compound	space group	method	result
monoclinic Ga2AlAs3	Cm	PET-OMat-S (machine-learned potential)	unit cell volume (Z = 2) 284.7 Å³
trigonal Hf2WCN2	P3m1	PET-MAD-S 1.6 (machine-learned potential)	unit cell volume (6 atoms) 68.36 Å³
CsCl-type RhAl	-	r²SCAN-L	unit cell volume (Z = 1) 26.69 Å³
monoclinic MgZn3W4N8	C2/m	r²SCAN	unit cell volume 315.1 Å³; number of formula units Z 2
orthorhombic InAlAs2	Pca2_1	r²SCAN	unit cell volume 814.4 Å³; number of formula units Z 8
hexagonal SnS	P6_3mc	CHGNet 0.3.0 (machine-learned potential)	unit cell volume 122.1 Å³; number of atoms in the cell 4; volume per atom 30.53 Å³
A15 V3Pb	Pm-3n	SCAN	unit cell volume (8 atoms) 123.6 Å³; volume per atom 15.45 Å³
tetragonal Hf2CN	P4/nmm	r²SCAN	unit cell volume 96.48 Å³; number of atoms in the cell 8